DFT results

AuHfIrZn (I$\bar{4}$m2, #119)
functional: r2SCAN meta-GGA
magnitude of the Zn quadrupole coupling constant: 3.58 MHz
Zn NQR frequency ν$_{NQR}$ (highest line): 1.08 MHz

GdMnO$_3$ (Pnma, #62)
functional: r²SCAN+U
magnitude of the Mn quadrupole coupling constant: 7.02 MHz
Mn NQR frequency ν$_{NQR}$ (highest line): 2.03 MHz